First-principles data

AgNa4Br5 [No. 166]; r2SCAN+rVV10; in-plane (ab) electron effective mass 0.33 m_0; electron m* (∥ c) 0.69 m_0
Sn2LaNaSe4 [No. 10]; r2SCAN+rVV10; electron effective mass along b 0.30 m_0; me* at 17° from [101] 0.77 m_0; me* at 15° from [10−1] 3.7 m_0
Mn4Co2MgO12 [No. 5]; r2SCAN+U+rVV10; electron effective mass along b 1.9 m_0; me* at 14° from a 1.9 m_0; me* (14° from c*) 2.7 m_0
SmAg(C2O4)(SO4)·2H2O [P21/c]; r2SCAN+rVV10; me* (2° from c*) 1.8 m_0; me* at 2° from a 11 m_0
C13H9Cl2NO3S [No. 2]; r2SCAN+rVV10; me* at 24° from a 6.0 m_0; me* at 4° from [1−10] 16 m_0
C4H12N2O6V2 [No. 14]; r2SCAN+U+rVV10; electron m* (∥ c) 1.8 m_0
ScNiF6 [No. 148]; r2SCAN+U; in-plane (ab) electron effective mass 14 m_0
CoI2·2H2O [No. 2]; r2SCAN+U+rVV10; me* at 2° from a 12 m_0; me* at 5° from b 20 m_0
KH2At [No. 11]; r2SCAN+rVV10; effective mass of electrons along the crystallographic a axis 0.30 m_0; electron effective mass along b 0.44 m_0; electron effective mass perpendicular to the ab plane 1.1 m_0
Na6SeO6 [No. 148]; DFT-r2SCAN; in-plane (ab) electron effective mass 0.46 m_0; electron m* (∥ c) 0.38 m_0
C16H24B2P2 [No. 2]; r2SCAN+rVV10; me* at 2° from [111] 1.2 m_0; me* at 16° from [11−1] 4.5 m_0; me* at 21° from [1−10] 5.1 m_0
ordered SrTe0.5S0.5 [No. 166]; r2SCAN+rVV10; in-plane (ab) electron effective mass 0.39 m_0; electron m* (∥ c) 0.41 m_0